Simulation summary

self-consistent phonons (a learned potential corrected by r2SCAN, on DFT's structure as the potential relaxed it when warm) predicts that Sc2Se3 in Fddd (temperature: 300) has a lattice vibrational entropy at room temperature (SCPH, ML force field corrected to r2SCAN) of 168.0 J/(mol K) and a dynamical stabilization temperature (SCPH, r2SCAN-corrected potential) of 0.0 K.

self-consistent phonons (a learned potential corrected by r2SCAN+rVV10, on DFT's structure as the potential relaxed it when warm) gives CsAgCl2 in P4/mbm (temperature: 300) a lattice vibrational entropy at room temperature (SCPH, ML force field corrected to r2SCAN) of 194.4 J/(mol K).

self-consistent phonons (a learned potential corrected by r2SCAN, on DFT's structure as the potential relaxed it when warm) gives LiAgI2 in P4/mmm (temperature: 300) a lattice vibrational entropy at room temperature (SCPH, ML force field corrected to r2SCAN) of 200.4 J/(mol K) and a dynamical stabilization temperature (SCPH, r2SCAN-corrected potential) of 0.0 K.